Computed values

formula; space group; case; functional; surface electron affinity [eV]
(1-21)-oriented Mg7Cu2O9 surface; #2; 2 O termination above Cu2Mg7O5, from the bulk band edges; hybrid DFT (HSE06); 2.1
(001)-oriented V2Ba2O7 surface; #2; O termination above O and BaO2, from the bulk band edges; hybrid DFT (HSE06); 1.8